V2LuLaO8 (I-4m2) / rMS-RPBEl / unit cell volume (24 atoms): 344.8 Å³